crystal; symmetry; theory; remark; result
ScAlO3; C2/c; rigid-ion Morse (force field); -; "unit cell volume (20 atoms) 196.6 Å³; volume per atom 9.831 Å³"
SrCd4La; F-43m; PBEsol; -; unit cell volume (Z = 4) 615.4 Å³
HfZrPtSe6; Cm; rVV10; -; "volume of the conventional unit cell 444.3 Å³; number of formula units Z 2"
Sc3Te2Se2; C2/m; MACE-MPA-0 (machine-learned potential); -; "unit cell volume 358.0 Å³; number of atoms in the cell 14"
BGaP2; R3m; PW91; -; unit cell volume (hexagonal axes, Z = 3) 196.9 Å³
AgNCS; P21/m; LDA; doubtful: it relaxed to a cell whose proportions differ from the given one's by over 8%; unit cell volume (8 atoms) 137.5 Å³
AlInGa4P4Sb2; C2; B3LYP; -; unit cell volume (Z = 2) 597.0 Å³
PtCu6Ge; P-6m2; PBEsol; -; unit cell volume (8 atoms) 98.57 Å³